Simulation summary

rhombohedral In₂CrVO₆ in No. 146 was studied in r²SCAN+U, where its formation energy equals -2.15 eV/atom.

Within r2SCAN meta-GGA, monoclinic Sr₃Ni₂Sn₃ in No. 12 is found to have a field gradient Vzz (Ni) of -3.65 ×10²¹ V/m², a field gradient's asymmetry (Ni) of 0.86, a quadrupole coupling size (Ni) of 14.3 MHz and a highest NQR line (Ni) of 7.99 MHz.